DFT results

r2SCAN0 run on Rb2Mn3Se4 (Ibam, No. 72) (remark: not the ground state) finished: calculated largest energy gap near the Fermi level = 3.272 eV, calculated energy gap between occupied and unoccupied states = 3.272 eV, largest on-site spin moment = 4.552 μ_B
r²SCAN run on MgInGe (P-62m) finished: electron occupation of the 4p subshell per germanium atom = 3.4, normalized first moment of the occupied Ge 4p projected density of states about EF = -3.02 eV
r²SCAN run on Cr2CoRh (Pmmm, No. 47) finished: imaginary dielectric function ε2 (interband only) at 0.5 eV = 111, imaginary dielectric function ε2 (interband only) at 0.75 eV = 67, imaginary dielectric function ε2 (interband only) at 1 eV = 46, imaginary dielectric function ε2 (interband only) at 1.25 eV = 40, imaginary dielectric function ε2 (interband only) at 1.5 eV = 29, imaginary dielectric function ε2 (interband only) at 2 eV = 23
HSE06 run on Pd5Te7 (C2/m, No. 12) finished: calculated band-gap energy = 0.00 eV
r2SCAN+U run on SrGaUO5 (C2/c, No. 15) finished: me* = 3.90 mₑ
r²SCAN run on PbBi2Nb2O9 (Cmc21) finished: effective electron mass in the c direction = 0.64 mₑ, me* along b = 1.4 mₑ
PBEsol run on Mg2Ni7 (021) surface (C2/m, No. 12) finished: surface energy σ = 2.10 J m⁻²
AMSET without the carriers' screening of phonons (r2SCAN's bands fitted to HSE06's, with spin-orbit coupling) run on KGe (I41/acd) finished: fraction of hole scattering due to polar phonons in the pure crystal at 600 K = 99 %, best-to-worst-axis S²σ ratio at 600 K from AMSET, at the hole concentration that maximises the best-axis S²σ = 1.3, AMSET best-axis power factor S²σ at optimal hole doping at 600 K = 1.5 μW/(cm K²), σ (p = 10¹⁹ cm⁻³, 600 K, AMSET) = 5 S/cm, hole mobility at p = 10¹⁹ cm⁻³ and 600 K (AMSET) = 3 cm²/(V s)
r²SCAN run on Y3Ag4Sn4 (C2/m, No. 12) finished: mean atomic volume = 23.2 A^3/atom
r²SCAN run on HfFeCoSi2 (I-4m2, No. 119) finished: calculated band-gap energy = 0.00 eV
r2SCAN+rVV10 run on Ba2ZnBi3 (Pmm2) finished: electron occupation of the 5p subshell per barium atom = 6.0, normalized first moment of the occupied Ba 5p projected density of states about EF = -14.18 eV, electron occupation of the 3d subshell per zinc atom = 10, normalized first moment of the occupied Zn 3d projected density of states about EF = -7.60 eV, electron occupation of the 6s subshell per bismuth atom = 1.9, normalized first moment of the occupied Bi 6s projected density of states about EF = -10.82 eV
r²SCAN run on ScTa2Ru (Immm, No. 71) finished: minimum tantalum–ruthenium bond distance d_min = 2.74 Å, minimum scandium–ruthenium bond distance d_min = 2.77 Å